At the DFT-PBEsol level, filled skutterudite CeRu4P12 shows a local spin moment on Ce of 0.00 Bohr magnetons.